Calculated properties

According to DFT-r2SCAN, Na deposited on GaAs(110) has a γ_int of -0.73 J/m². At the DFT-r2SCAN level, Ni2Si on InP(001) shows a γ_int of 1.15 J/m². According to DFT-r2SCAN, TiB2 deposited on N-terminated diamond(100) has a γ_int of 2.31 J/m². According to DFT-r2SCAN, ErGa3 deposited on InP(100) has a γ_int of -0.01 J/m². At the DFT-r2SCAN level, ZrAs deposited on 6H-SiC(0001) shows a γ_int of 1.99 J/m². According to DFT-r2SCAN, ScNi deposited on AlSb(001) has a γ_int of -0.07 J/m². At the DFT-r2SCAN level, ErAs deposited on AlGaN2(000-1) shows a γ_int of 1.89 J/m². According to DFT-r2SCAN, PdBi2 on GaN(000-1) has a γ_int of 1.67 J/m². At the DFT-r2SCAN level, TiSi2 on ZnSe(110) shows a γ_int of 1.01 J/m². According to DFT-r2SCAN, NbRh3 deposited on AlGaN2(000-1) has a γ_int of 2.23 J/m². According to DFT-r2SCAN, VGe2 on Ge(111) has a γ_int of 1.34 J/m². According to DFT-r2SCAN, the Co/Cu interface has a γ_int of 0.438 J/m² and a work of separation W_sep of 3.534 J/m². According to DFT-r2SCAN, Ti5Si3 deposited on Si(111), with S segregated at the interface has a γ_int of 0.14 J/m². At the DFT-r2SCAN level, YRh2 deposited on CdTe(001) shows a γ_int of 0.26 J/m². At the DFT-r2SCAN level, ZrAl3 on 4H-SiC(0001) shows a γ_int of 1.89 J/m². At the DFT-r2SCAN level, MgAg on α-Ga2O3(0001) shows a γ_int of -3.88 J/m².